## Tl2CeP2S7 [P21/c, #14]
r²SCAN+rVV10 shifted to the HSE06 gap results
long-wavelength refractive index: 2.24
high-frequency dielectric constant: 5.00
refractive index at 589 nm: 2.30
Δn (long-wavelength limit): 0.103
Δn(589 nm): 0.113
Abbe number: 26

## MgSn3Se4 [R-3m, #166]
r²SCAN+rVV10 results
DOS at the Fermi level: 0.014 per eV per atom

## cerium fluorosulfide (CeSF) [P4/nmm, #129]
r²SCAN results
E_f: -3.36 eV per atom

## Co2ZrGe [P63/mmc]
r²SCAN results
bulk modulus K: 151 GPa

## Ni2PdS4 [Fd-3m, #227]
r²SCAN results
C11: 157 GPa
C12: 98.8 GPa
C44: 36.4 GPa

## Ba3La6CoCu2 [P-31m, #162], P-31m site ordering, fraction of unlike pairs = 33%
PBEsol results
density of states within about 0.4 eV of the Fermi energy: 1.476 states/eV per atom
E_rel (reference: P-31m ordering, 67% unlike pairs): 7.652 meV atom⁻¹

## holmium aluminum borate (HoAl3(BO3)4) [R32, #155], silicon atom occupying an aluminum lattice site
DD-RSH-CAM results
remark: 4f levels left out
charge-state transition level (+/0) referenced to the VBM: 7.90 eV
charge-state transition level (+/0) under the CBM: 1.83 eV
charge-state transition level (0/-) referenced to the VBM: 8.04 eV
charge-state transition level (0/-) under the CBM: 1.70 eV

## ordered Mg0.5Zn0.5S [P-4m2, #115]
r²SCAN results
electron–LO-phonon coupling constant αe: 0.719
electron-polaron binding energy Eb: 34 meV
electron polaron effective mass: 0.27 m₀
Fröhlich polaron coupling constant for holes: 1.58
polaron binding energy Ep (holes): 75 meV
hole-polaron mass m_pol: 1.7 m₀

## GeSc2STe3 [R3m, #160]
rev-vdW-DF2 results
density of states within about 0.2 eV of the Fermi energy: 0.248 states/eV per atom

## ordered AlP0.8As0.2 [I-4m2, #119], under uniaxial strain of -3.6% in the [100] direction, other dimensions fixed
WC results
theoretical Eg^dir: 1.205 eV

## Ba2LaBiO6 [C2/m]
PBEsol results
lowest Γ-point phonon frequency excluding acoustic modes (imaginary reported as negative): 58.82 cm⁻¹
average electronic part of the relative permittivity: 4.965
isotropically averaged refractive index n(λ → ∞): 2.228

## WCo3, (100)-oriented film, thickness ≈ 8 Å, indexed as {0001} in the underlying hexagonal cell, Ir substituted for the outermost Co
LDA results
density of states within about 0.2 eV of the Fermi energy: 0.991 states/eV per atom
spin polarisation of the electronic states near the Fermi level: -1.54 %
maximum local spin moment: 0.537 μB

## Ge3SeS2 [P21/m], Ge vacancy, site 2e at 0.26 0.25 0.49, in the growth that favours it most
r²SCAN+rVV10 with HSE06 band edges results
E_form at the VBM (q = 0): 0.29 eV
E_form at the VBM (q = -1): 0.31 eV
E_form at the VBM (q = -2): 0.38 eV

## Pd3B2 [R-3c, #167], (01-12) surface plane
r²SCAN results
specific surface energy: 1.33 J m⁻²

## Ba3GeN [C2/m]
r²SCAN+rVV10 results
E_f: -0.63 eV per atom

## ordered CaIn0.5Ga0.5 [P4/mmm, #123]
r²SCAN results
imaginary part of the interband dielectric function at 3 eV: 8.6
imaginary part of the interband dielectric function at 5 eV: 4.2